Simulation summary

According to PBEsol, Ir₃ZnGa₂ (No. 123) has a cell volume of 81.48 Å³ and a number of formula units Z of 1.
According to HSE06, fluorite-type magnesium fluoride has a unit cell volume of 119.6 Å³ and a number of formula units Z of 4.
At the r2SCAN level, ThOs₄B₄ (No. 86) shows a cell volume V of 230.8 Å³, a number of atoms in the cell of 18 and a volume per atom of 12.82 Å³.
At the MACE-MPA-0 (machine-learned potential) level, AgRhTe2 (R-3m) shows a unit-cell volume (hexagonal axes, Z = 3) of 331.8 Å³ and a volume per atom of 27.65 Å³.
At the PBE level, KIn2CP (P4mm) shows a unit cell volume of 131.5 Å³, a number of formula units Z of 1 and a volume per atom of 26.30 Å³.
According to PBE, rock-salt AgBr (Fm-3m) has a volume of the conventional unit cell of 199.6 Å³ and a number of atoms in the cell of 8.
According to r2SCAN+D4, BaSnS2 (P21/c) has a unit-cell volume of 466.1 Å³, a number of formula units Z of 4 and a volume per atom of 29.13 Å³.
According to r2SCAN+rVV10, CsAlTa₄Te₄ (No. 71) has a cell volume of 1160 Å³, a number of atoms in the cell of 40 and a volume per atom of 29.00 Å³.
At the r2SCAN level, Sr₃NbO₆ (No. 14) shows a unit-cell volume (Z = 2) of 304.8 Å³ and a volume per atom of 15.24 Å³.
According to PBEsol, Ta₂AlCo₅ (No. 21) has a volume of the conventional unit cell (16 atoms) of 195.5 Å³.
According to PET-MAD-S 1.6 (machine-learned potential), BiInF₄ (No. 15) has a volume of the conventional unit cell (24 atoms) of 470.6 Å³.
At the PET-OMat-S (machine-learned potential) level, IrCo3Al4 (P4/mmm) shows a unit cell volume of 97.36 Å³, a number of atoms in the cell of 8 and a volume per atom of 12.17 Å³.
According to r2SCAN, CsYS₂ (No. 160) has a cell volume V (hexagonal axes) of 350.9 Å³, a number of atoms in the cell of 12 and a volume per atom of 29.24 Å³.
According to r2SCAN+rVV10, ZnInTe (No. 25) has a volume of the unit cell (12 atoms) of 338.0 Å³.
At the r2SCAN level, K2InGaSn4 (Cc) shows a cell volume of 979.8 Å³ and a number of atoms in the cell of 32.
According to PBEsol, TaNb (Pm-3m) has a unit cell volume of 35.14 Å³ and a number of formula units Z of 1.
At the PET-OMAD-S (machine-learned potential) level, Ba₃SiS₄O (No. 160) shows a cell volume (hexagonal axes, 27 atoms) of 734.4 Å³.
At the r2SCAN level, RuIr3 (Pm-3m) shows a unit cell volume of 56.04 Å³ and a number of formula units Z of 1.
According to LDA, H₂GaCl₅ (No. 1) has a unit cell volume (8 atoms) of 156.2 Å³.
At the r2SCAN level, Zr₂MnGa (No. 123) shows a cell volume of 75.72 Å³ and a number of formula units Z of 1.
At the MACE-MPA-0 (machine-learned potential) level, Ca₂C₃ (No. 58) shows a unit cell volume of 167.2 Å³ and a number of atoms in the cell of 10.
According to EAM (force field), Zr₄AuAg (No. 123) (remark: doubtful: it relaxed to a cell whose proportions differ from the given one's by over 8%) has a volume of the conventional unit cell (Z = 1) of 131.1 Å³.
At the r2SCAN level, Sr₂RhPdAl₆ (No. 166) shows a unit cell volume (hexagonal axes) of 646.2 Å³ and a number of formula units Z of 3.
According to vdW-DF2, AlB2-type HfB2 (P6/mmm) has a unit cell volume of 30.99 Å³ and a number of atoms in the cell of 3.
At the r2SCAN+rVV10 level, Fe₂VO₅ (No. 2) shows a unit cell volume of 161.6 Å³, a number of formula units Z of 2 and a volume per atom of 10.10 Å³.
At the PET-OMat-S (machine-learned potential) level, BiFeTe₃ (No. 221) shows a unit cell volume (Z = 1) of 134.1 Å³.
At the r2SCAN level, HfZr8 (I4/mmm) shows a unit cell volume (18 atoms) of 418.7 Å³ and a volume per atom of 23.26 Å³.
According to r2SCAN+rVV10, B2S2O9 (C2) has a conventional cell volume of 270.9 Å³ and a number of formula units Z of 2.
According to r2SCAN+rVV10, Fr₂SnTeS₂ (No. 12) has a unit-cell volume (24 atoms) of 971.3 Å³.
According to PBEsol, K₂ScTlBr₆ (No. 146) has a volume of the unit cell (hexagonal axes, Z = 6) of 2112 Å³.
At the PBE+U level, BiInCr₂O₆ (No. 146) shows a volume of the conventional unit cell (hexagonal axes) of 361.5 Å³ and a number of formula units Z of 3.
According to r2SCAN, Hf₂Ta₆N₉ (No. 187) has a cell volume V of 207.2 Å³ and a number of atoms in the cell of 17.